PBEsol run on Rb4AuH3 (space group Fmmm, No. 69) finished: density = 3.798 g/cc, average nearest-neighbour interatomic distance = 2.983 Å, a-axis lattice constant = 9.156 Å, b = 12.41 Å, c = 16.68 Å, average Rb-site bond length (6 nearest neighbors) = 3.120 Å
r2SCAN run on CsCrAs (space group P4/nmm, No. 129) finished: density = 4.89 g/cc, energy relative to competing phases = 28 meV per atom, atomization energy per atom = 2.76 eV atom⁻¹, total DOS at the Fermi energy = 0.36 per eV per atom
r2SCAN run on amorphous Fe0.66B0.12P0.22 (remark: a learned potential made the glass) finished: density = 6.776 g/cc, mean coordination number ⟨r⟩ = 11.345, average distance between bonded atoms = 2.470 Å, formation energy relative to the pure elements = -0.109 eV atom⁻¹
r2SCAN run on Y2CS (space group R-3m) finished: density = 4.83 g/cc, energy relative to competing phases = -46 meV per atom, atomization energy per atom = 6.24 eV atom⁻¹
r2SCAN run on Ca6Pt3Ge5P10 (space group P-1, No. 2) finished: density = 4.91 g/cc, atomization energy per atom = 4.29 eV atom⁻¹
r²SCAN+rVV10 run on Sr2ZnSiS5 (space group P21/c, No. 14) finished: density = 3.36 g/cc, energy relative to competing phases = 26 meV per atom, atomization energy per atom = 4.48 eV atom⁻¹
r2SCAN run on Ni3Pd (space group Pmm2, No. 25) finished: density = 9.88 g/cc
rVV10 run on Mo4TiSSe9 (space group P3m1, No. 156) finished: density = 6.157 g/cc, average nearest-neighbour interatomic distance = 2.566 Å, a-axis lattice constant = 3.389 Å, c = 31.84 Å, average Mo-site bond length (6 nearest neighbors) = 2.592 Å
r2SCAN run on NiPtP4 (space group P21/c, No. 14) finished: density = 7.15 g/cc, energy relative to competing phases = 24 meV per atom, atomization energy per atom = 4.56 eV atom⁻¹
r²SCAN+rVV10 run on amorphous In0.64Si0.2Zn0.16O1.52 (remark: a learned potential made the glass) finished: density = 5.89 g/cc
r²SCAN+D4 run on W26S53 (space group P1, No. 1) finished: density = 7.19 g/cc, energy relative to competing phases = 26 meV per atom
r2SCAN run on Mo3Ge2 (space group Cmme) finished: density = 9.50 g/cc, energy relative to competing phases = 101 meV per atom, atomization energy per atom = 4.98 eV atom⁻¹, total DOS at the Fermi energy = 0.59 per eV per atom
r²SCAN+rVV10 run on Ge3SeS5 (space group P31m, No. 157) finished: density = 4.14 g/cc, atomization energy per atom = 3.62 eV atom⁻¹
r²SCAN+rVV10 run on C10H8AgN3O2 (space group P2/c, No. 13) finished: density = 2.19 g/cc
r2SCAN run on ZrPdAl2 (space group Cmcm, No. 63) finished: density = 6.129 g/cc, average nearest-neighbour interatomic distance = 2.577 Å, a-axis lattice constant = 4.228 Å, b = 9.906 Å, c = 6.511 Å, average Pd-site bond length (9 nearest neighbors) = 2.696 Å
r²SCAN+rVV10 run on IrSe2 (space group Pnnm, No. 58) finished: density = 10.02 g/cc, atomization energy per atom = 4.64 eV atom⁻¹, total DOS at the Fermi energy = 0.86 per eV per atom
r²SCAN+rVV10 run on CsIr4Al3Ge (space group P4/nmm, No. 129) finished: density = 10.94 g/cc, energy relative to competing phases = 11 meV per atom, atomization energy per atom = 5.93 eV atom⁻¹, total DOS at the Fermi energy = 0.21 per eV per atom
r2SCAN run on CaY2S4 (space group Pnma, No. 62) finished: density = 3.46 g/cc, energy relative to competing phases = 22 meV per atom, atomization energy per atom = 5.57 eV atom⁻¹; vs measured: density 3.48 g/cm³ (Yb3S4 type, low-temperature modification, X-ray)
a learned potential run on amorphous Si0.65Sc0.25Ta0.1O1.925 finished: density = 3.083 g/cc, atomic number density = 69.229 atoms/nm³, ⟨CN_cation⟩ = 4.504
r²SCAN+rVV10 run on Hg2OS (space group P3) finished: density = 8.20 g/cc, atomization energy per atom = 2.28 eV atom⁻¹
r2SCAN run on CeTiGe2 (space group P21/m, No. 11) finished: density = 6.57 g/cc, energy relative to competing phases = 70 meV per atom, atomization energy per atom = 4.82 eV atom⁻¹, total DOS at the Fermi energy = 0.41 per eV per atom
r2SCAN run on Rb2Ti2C9S4 (space group P-3m1, No. 164) finished: density = 2.64 g/cc, energy relative to competing phases = 71 meV per atom, atomization energy per atom = 6.07 eV atom⁻¹, total DOS at the Fermi energy = 0.28 per eV per atom
r2SCAN run on Co5Rh (space group Amm2) finished: density = 9.70 g/cc
r²SCAN+rVV10 run on amorphous Ge39Si17Se44 (remark: a learned potential made the glass) finished: density = 4.27 g/cc
r2SCAN run on Pd4AsS7 (space group P1, No. 1) finished: density = 5.35 g/cc, energy relative to competing phases = 43 meV per atom, atomization energy per atom = 3.65 eV atom⁻¹, total DOS at the Fermi energy = 0.20 per eV per atom
a learned potential run on amorphous Ge0.06Si0.19Te0.405Se0.345 finished: density = 4.180 g/cc, atomic number density = 28.406 atoms/nm³, average coordination = 2.534
r²SCAN+rVV10 run on amorphous Zn0.47Si0.21Sn0.17W0.15O1.68 (remark: a learned potential made the glass) finished: density = 5.46 g/cc
r2SCAN run on Pt2SnPb (space group P-6m2, No. 187) finished: density = 13.99 g/cc, average nearest-neighbour interatomic distance = 2.745 Å, Sn–neighbour distance averaged over the 6 closest atoms = 2.783 Å, Pb–neighbour distance averaged over the 6 closest atoms = 2.815 Å
r²SCAN+U run on Cs4RbTl3Ni8Cr12O48 (space group R3) finished: density = 4.62 g/cc, energy relative to competing phases = 1 meV per atom
r2SCAN run on AgPtSbO6 (space group P-31c) finished: density = 7.94 g/cc
r²SCAN+rVV10 run on La5Te4Br (space group R-3m, No. 166) finished: density = 6.55 g/cc, energy relative to competing phases = 27 meV per atom, atomization energy per atom = 5.03 eV atom⁻¹, total DOS at the Fermi energy = 0.67 per eV per atom
a learned potential run on amorphous strontium silicon aluminum oxynitride (Si/(Sr+Si+Al) = 0.37, Al/(Sr+Si+Al) = 0.21, N/(N+O) = 0.37) finished: density = 3.628 g/cc, atomic number density = 68.239 atoms/nm³, ⟨CN_cation⟩ = 5.133